First-principles data

## AuPd$_2$ZnO$_6$ (space group Cmmm)
r²SCAN results
Pd-site μ$_{spin}$ magnitude (incl. SOC): 0.22 Bohr magnetons

## RuGaSbO$_6$ (space group P4$_2$nm)
r²SCAN results
Ru-site μ$_{spin}$ magnitude (incl. SOC): 1.13 Bohr magnetons